In the lab, Mg2SiO4 (Pnma) shows an optical gap of 7.5 eV (forsterite, single crystal, onset of absorption, possibly excitonic, band gap may be higher, optical transmission).
Q: What does GW (G0W0@r2SCAN) give for olivine Mg$_2$SiO$_4$?
A: The computed electronic band gap is 8.4 eV.

Task: estimate the hybrid DFT (HSE06) result for triclinic C$_{17}$H$_{17}$N$_3$ in #2.
Answer: computed electronic band gap 4.4 eV

Task: estimate the hybrid DFT (HSE06) result for RbIF2 in R-3m.
Answer: computed electronic band gap 3.5 eV

Q: What does DFT (r2SCAN) give for tetragonal Cs$_4$OsO$_4$ in #87?
A: The computed electronic band gap is 1.0 eV.

Q: What does hybrid DFT (HSE06) give for triclinic C$_{22}$H$_{28}$MnN$_6$O$_{10}$S$_2$ in #2?
A: The computed electronic band gap is 2.7 eV.

Task: estimate the hybrid DFT (HSE06) result for the tetragonal LaNiCuAl$_2$(100) surface in #129 (6.3 Å thick).
Answer: computed electronic band gap 0.0 eV

Q: What does DFT (r2SCAN) give for orthorhombic LaGa$_4$Al$_2$ in #71?
A: The computed electronic band gap is 0.0 eV.

Task: estimate the hybrid DFT (HSE06) result for a randomly substituted solid solution of Ho$_{0.5}$Lu$_{1.5}$Ge$_2$O$_7$ in #92 (remark: 4f levels left out).
Answer: computed electronic band gap 5.7 eV